DFT results

Q: What does DFT (r2SCAN) give for AgBC4N4 in P-43m?
A: The powder SHG coefficient is 4.65 pm/V, the d_max for E(2ω) ∥ E(ω) is 6.36 pm/V, the optical refractive index is 1.561 and the Miller δ is 1.572 pm/V.

Task: estimate the DFT (r2SCAN) result for Zn2TiON2 in Cmc21.
Answer: powder SHG coefficient 9.33 pm/V, d_max for E(2ω) ∥ E(ω) 19.4 pm/V and Miller δ 0.081 pm/V

Q: What does DFT (r2SCAN) give for alpha-P3N5 in C2/c?
A: The powder SHG coefficient is 0.00 pm/V and the d_max for E(2ω) ∥ E(ω) is 0.00 pm/V.

Task: estimate the DFT (r2SCAN) result for YAgSeS in P21.
Answer: powder SHG coefficient 6.81 pm/V, d_max for E(2ω) ∥ E(ω) 11.7 pm/V and Miller δ 0.026 pm/V

Task: estimate the DFT (r2SCAN) result for CuAlGeS4 in I-4.
Answer: powder SHG coefficient 14.0 pm/V, d_max for E(2ω) ∥ E(ω) 19.1 pm/V and Miller δ 0.083 pm/V

Q: What does DFT (r2SCAN) give for ZnGa2TeS3 in P1?
A: The powder SHG coefficient is 26.5 pm/V, the d_max for E(2ω) ∥ E(ω) is 43.8 pm/V and the Miller δ is 0.173 pm/V.

Q: What does DFT (r2SCAN) give for ZrP2S6 in Fdd2?
A: The powder SHG coefficient is 13.0 pm/V, the d_max for E(2ω) ∥ E(ω) is 20.0 pm/V and the Miller δ is 0.211 pm/V.

Q: What does DFT (r2SCAN) give for Ba(NH3)2(BH4)2 in Pnc2?
A: The powder SHG coefficient is 0.13 pm/V, the d_max for E(2ω) ∥ E(ω) is 0.19 pm/V and the Miller δ is 0.040 pm/V.

Q: What does DFT (r2SCAN) give for ScGaO3 in P63cm?
A: The powder SHG coefficient is 0.65 pm/V, the d_max for E(2ω) ∥ E(ω) is 1.19 pm/V and the Miller δ is 0.021 pm/V.

Task: estimate the DFT (r2SCAN) result for RbSnIO6 in P6322.
Answer: powder SHG coefficient 0.00 pm/V and d_max for E(2ω) ∥ E(ω) 0.00 pm/V

Task: estimate the DFT (r2SCAN) result for Sr2SnS4 in Ama2.
Answer: powder SHG coefficient 10.1 pm/V, d_max for E(2ω) ∥ E(ω) 15.8 pm/V and Miller δ 0.181 pm/V

Task: estimate the DFT (r2SCAN) result for β-WSi2.
Answer: powder SHG coefficient 0.00 pm/V and d_max for E(2ω) ∥ E(ω) 0.00 pm/V

Q: What does DFT (r2SCAN) give for BaB2O4 in R3c?
A: The powder SHG coefficient is 1.70 pm/V, the d_max for E(2ω) ∥ E(ω) is 2.46 pm/V and the Miller δ is 0.351 pm/V.

Task: estimate the DFT (r2SCAN) result for Na(CH4ON2)Cl·H2O in C2.
Answer: powder SHG coefficient 0.36 pm/V, d_max for E(2ω) ∥ E(ω) 0.57 pm/V and Miller δ 0.160 pm/V

Q: What does DFT (r2SCAN) give for CuMg2InS4 in I-42m?
A: The powder SHG coefficient is 4.19 pm/V, the d_max for E(2ω) ∥ E(ω) is 5.72 pm/V and the Miller δ is 0.048 pm/V.

Q: What does DFT (r2SCAN) give for WO3 in P-421m?
A: The powder SHG coefficient is 0.37 pm/V, the d_max for E(2ω) ∥ E(ω) is 0.50 pm/V and the Miller δ is 0.005 pm/V.

Q: What does DFT (r2SCAN) give for Y4Al4O11 in Pm?
A: The powder SHG coefficient is 5.01 pm/V, the d_max for E(2ω) ∥ E(ω) is 10.5 pm/V and the Miller δ is 0.103 pm/V.

Q: What does DFT (r2SCAN) give for MgCd2O3 in Cc?
A: The powder SHG coefficient is 16.9 pm/V, the d_max for E(2ω) ∥ E(ω) is 29.1 pm/V and the Miller δ is 0.407 pm/V.

Task: estimate the DFT (r2SCAN) result for Lu15ScO24 in C2.
Answer: powder SHG coefficient 0.18 pm/V, d_max for E(2ω) ∥ E(ω) 0.29 pm/V and Miller δ 0.007 pm/V

Task: estimate the DFT (r2SCAN) result for Zn3ScGaO6 in R3m.
Answer: powder SHG coefficient 1.84 pm/V, d_max for E(2ω) ∥ E(ω) 2.21 pm/V and Miller δ 0.065 pm/V

Task: estimate the DFT (r2SCAN) result for CaCu2GeS4 in I-42m.
Answer: powder SHG coefficient 15.7 pm/V, d_max for E(2ω) ∥ E(ω) 21.5 pm/V and Miller δ 0.084 pm/V

Task: estimate the DFT (r2SCAN) result for Ca4GeS5 in I4.
Answer: powder SHG coefficient 11.2 pm/V, d_max for E(2ω) ∥ E(ω) 20.3 pm/V and Miller δ 0.110 pm/V

Task: estimate the DFT (r2SCAN) result for CsBeF3 in Pnma.
Answer: powder SHG coefficient 0.00 pm/V and d_max for E(2ω) ∥ E(ω) 0.00 pm/V

Task: estimate the DFT (r2SCAN) result for ordered MoSe1.5S0.5 in P3m1.
Answer: powder SHG coefficient 11.5 pm/V, d_max for E(2ω) ∥ E(ω) 24.7 pm/V and Miller δ 0.007 pm/V

Q: What does DFT (r2SCAN) give for CaGa4O7 in Pmn21?
A: The powder SHG coefficient is 0.86 pm/V, the d_max for E(2ω) ∥ E(ω) is 1.43 pm/V and the Miller δ is 0.093 pm/V.

Task: estimate the DFT (r2SCAN) result for ZnGa2Se2S2 in P1.
Answer: powder SHG coefficient 21.0 pm/V, d_max for E(2ω) ∥ E(ω) 31.5 pm/V and Miller δ 0.157 pm/V

Q: What does DFT (r2SCAN) give for Cu3PS4 in Pmn21?
A: The powder SHG coefficient is 12.6 pm/V, the d_max for E(2ω) ∥ E(ω) is 27.1 pm/V and the Miller δ is 0.028 pm/V.

Task: estimate the DFT (r2SCAN) result for Cs4Sb2O5 in Cm.
Answer: powder SHG coefficient 1.05 pm/V, d_max for E(2ω) ∥ E(ω) 1.69 pm/V and Miller δ 0.096 pm/V

Task: estimate the DFT (r2SCAN) result for CdBeTe2 in Pmc21.
Answer: powder SHG coefficient 19.5 pm/V, d_max for E(2ω) ∥ E(ω) 41.3 pm/V and Miller δ 0.081 pm/V

Task: estimate the DFT (r2SCAN) result for Te2O5 in P21.
Answer: powder SHG coefficient 15.2 pm/V, d_max for E(2ω) ∥ E(ω) 26.8 pm/V and Miller δ 0.433 pm/V